[the Wannier-Mott model (on r2SCAN's masses and permittivity)] Ga3AlN4 (I-42m) (remark: by the Wannier-Mott model): calculated excitonic binding energy entering the optical bandgap = 0.08 eV